First-principles data

tetragonal CuNbPd2 (P4/mmm, No. 123) / PBEsol+SOC (remark: doubtful: a missing or small moment may come from starting with too little spin, or none) / net magnetic moment: 0.00 μB per formula unit
tetragonal CuNaTe (P4/nmm, No. 129) / r2SCAN+rVV10 / magnetic moment per formula unit: 0.00 μB
orthorhombic Cu4GaLa (Cmmm, No. 65) / r²SCAN / net magnetic moment per f.u.: 0.00 μ_B
tetragonal MnNi6Zn (P4/mmm, No. 123) / GGA-PBEsol / total magnetic moment per formula unit: 5.15 μB
monoclinic C5Zr6 (C2/m, No. 12) / GGA-PBEsol / magnetic moment per formula unit: 0.00 μB
Pb2PtBr6 (P21/c) / r2SCAN+rVV10 / magnetic moment: 0.00 μB per formula unit
Sr2Nb2O5 (I4/mmm) / r²SCAN (remark: the magnetic order is undecided) / net magnetic moment per f.u.: 0.08 μ_B
triclinic O8SnV3 (P1, No. 1) / r2SCAN+U / net moment per formula unit: 3.0 μB
orthorhombic Na2NiO2 (Immm, No. 71) / GGA-PBE / magnetic moment: 0.00 μB per formula unit
NiAs-type manganese antimonide / GGA-PBE / total magnetic moment: 3.19 μB per formula unit
tetragonal CsSH (cesium hydrosulfide) (I4/m, No. 87) / r²SCAN / magnetic moment: 0.00 μB/formula unit
Hf3Fe8Ga (R3m) / r²SCAN / magnetic moment per formula unit: 15.30 μB
monoclinic CGe15Nb32 (Cm, No. 8) / r²SCAN / total spin moment per formula unit: 0.00 μB
CeRu3Al2 (P6/mmm) / GGA-PBE / net moment per formula unit: 0.00 μB
rhombohedral C2HoLiO6 (R-3, No. 148) / r²SCAN (remark: 4f moments left out) / net magnetic moment per f.u.: 0.00 μ_B
tetragonal CsK2MnSe4 (I-42m, No. 121) / HSE (remark: another spin order may be lower) / total spin moment: 2.0 μB per formula unit
PtSeS (P3m1) / r2SCAN+D4 / total spin moment: 0.00 μB per formula unit
monoclinic CoFeNi8PdPt (Pm, No. 6) / GGA-PBE (remark: another spin order may be lower) / net magnetic moment: 10.42 μB per formula unit
γ′-tetrairon nitride (Pm-3m, No. 221) / GGA-PBE / magnetic moment per formula unit: 9.95 μB
orthorhombic Al2B2Ru3 (Cmmm, No. 65) / r²SCAN / net moment: 0.00 μB/formula unit
rhombohedral La12O24Sn3Tc (R-3, No. 148) / r²SCAN (remark: the magnetic order is undecided) / magnetic moment: 5.00 μB per formula unit
monoclinic CeNa2PaTe4 (P2/m, No. 10) / r2SCAN+rVV10 / total spin moment: 3.00 μB/formula unit
tetragonal Ga2Ni3Sb4 (I-42m, No. 121) / r2SCAN+rVV10 / total magnetic moment: 0.00 μB per formula unit
L10 FeNi (P4/mmm, No. 123) / GGA-PBEsol / total magnetic moment: 3.15 μB/formula unit